Simulation summary

1. monoclinic Fe2NiO4 (C2/m): DFT-HSE06 unit cell volume 719.6 Å³, number of atoms in the cell 70
2. rhombohedral ThY3Na3Te8 (R-3m): r2SCAN+rVV10 volume of the conventional unit cell (hexagonal axes, Z = 3) 1497 Å³
3. La3SnSe3 (P4/nmm): r2SCAN+rVV10 cell volume (Z = 2) 398.7 Å³
4. cubic ZnRu2Nb (Fm-3m): DFT-r2SCAN unit cell volume 232.7 Å³, number of atoms in the cell 16
5. CuAg5Sn2Sb2 (Pm): DFT-r2SCAN unit cell volume (Z = 1) 209.1 Å³
6. rhombohedral PtMnBr6 (R-3): PET-OMat-S (machine-learned potential) (remark: not the ground state) cell volume V (hexagonal axes) 658.1 Å³, number of formula units Z 3, volume per atom 27.42 Å³
7. rhombohedral Fe2O3 (R-3c): DFT-PBEsol unit cell volume (hexagonal axes) 254.0 Å³, number of formula units Z 6, volume per atom 8.465 Å³
8. NbV3CN3 (P3m1): DFT-r2SCAN unit-cell volume (8 atoms) 76.48 Å³
9. chalcopyrite Ga2AsP: DFT-HSE06 unit cell volume 345.3 Å³, number of formula units Z 4
10. V2SiO4 (Pnma): r2SCAN+U volume of the conventional unit cell (28 atoms) 309.7 Å³
11. monoclinic K2Sb4S7 (C2/c): r2SCAN+rVV10 unit-cell volume 1399 Å³, number of formula units Z 4, volume per atom 26.91 Å³
12. monoclinic FeGa2Zr6N3 (C2/m): DFT-HSE06 conventional cell volume (24 atoms) 382.2 Å³
13. tetragonal Os2PdO6 (P4_2/mnm): DFT-PBEsol volume of the unit cell 193.9 Å³, number of atoms in the cell 18
14. tetragonal Al2Co3Ta (P4/mmm): DFT-r2SCAN cell volume 72.65 Å³, number of formula units Z 1
15. tetragonal AlIn4P3As2 (I-4m2): MACE-MPA-0 (machine-learned potential) volume of the conventional unit cell 530.4 Å³, number of formula units Z 2
16. orthorhombic Ge5Te4S (Imm2): r2SCAN+rVV10 cell volume 516.8 Å³, number of formula units Z 2, volume per atom 25.84 Å³
17. cubic SiNi3 (Pm-3m): DFT-PBE unit-cell volume 43.17 Å³, number of atoms in the cell 4
18. tetragonal ZnAu3Y4 (P4/mmm): PET-OMat-S (machine-learned potential) conventional cell volume (8 atoms) 185.8 Å³
19. Rb2Zn3GeAs4 (C222): DFT-r2SCAN conventional cell volume (20 atoms) 497.6 Å³, volume per atom 24.88 Å³
20. WO3 (P-421m): HISS unit cell volume (16 atoms) 218.2 Å³, volume per atom 13.64 Å³
21. CsSc18Te21 (P-62m): r2SCAN+rVV10 cell volume V 1175 Å³, number of formula units Z 1
22. rhombohedral MgNaN (R3m): r2SCAN+rVV10 cell volume (hexagonal axes) 135.8 Å³, number of atoms in the cell 9
23. orthorhombic PdK2O2 (Immm): DFT-r2SCAN conventional cell volume 160.9 Å³, number of atoms in the cell 10
24. tetragonal TaF4 (I4/mmm): DFT (LDA) conventional cell volume 119.4 Å³, number of atoms in the cell 10, volume per atom 11.94 Å³
25. monoclinic ZrTeS4 (P2/m): rev-vdW-DF2 cell volume V (6 atoms) 141.4 Å³
26. orthorhombic Ga2InPAs2 (Imm2): DFT-r2SCAN volume of the unit cell (12 atoms) 284.4 Å³
27. tetragonal WSrO4 (I4_1/amd): DFT-r2SCAN volume of the conventional unit cell (Z = 4) 408.5 Å³
28. YAlO2S (P4mm): DFT-r2SCAN cell volume (5 atoms) 72.85 Å³
29. cubic ZnCuBe4 (F-43m): PW91 volume of the conventional unit cell 227.9 Å³, number of atoms in the cell 24
30. tetragonal NbAlSr2O6 (P4/mmm): SevenNet-l3i5+D3(BJ) (machine-learned potential) unit-cell volume (10 atoms) 122.6 Å³
31. tetragonal RhZn5Ti2 (I4/mmm): PET-OMAD-S (machine-learned potential) volume of the unit cell (Z = 2) 227.0 Å³, volume per atom 14.19 Å³
32. Rb2WO2F4 (C2/m): DFT-r2SCAN volume of the unit cell 300.8 Å³, number of atoms in the cell 18